Simulation summary

We ran DFT-r2SCAN on LiTcO3 in No. 221 and found that its unit-cell volume (Z = 1) is 55.40 Å³.
We ran DFT-r2SCAN on LaIrO4 in No. 14 and found that its volume of the conventional unit cell is 318.5 Å³ and its number of atoms in the cell is 24.
When Hf2V2Si3Ge in No. 6 is calculated with DFT-PBEsol, the unit cell volume is 122.1 Å³ and the number of atoms in the cell is 8.
We ran optPBE-vdW on LaZn2GeC in No. 63 and found that its cell volume V is 363.1 Å³ and its number of formula units Z is 4.
When TiV2H4 in No. 88 is calculated with DFT-PBE, the conventional cell volume (Z = 4) is 211.6 Å³.
We ran DFT-r2SCAN on MnPO4 in Cmcm and found that its volume of the unit cell is 258.7 Å³ and its number of atoms in the cell is 24.
We ran MACE-MPA-0 (machine-learned potential) on Ti6InAlC2 in No. 123 and found that its unit cell volume is 146.9 Å³, its number of formula units Z is 1 and its volume per atom is 14.69 Å³.
When Ir3Si5 in No. 14 is calculated with DFT-r2SCAN, the volume of the unit cell is 945.9 Å³ and the number of atoms in the cell is 64.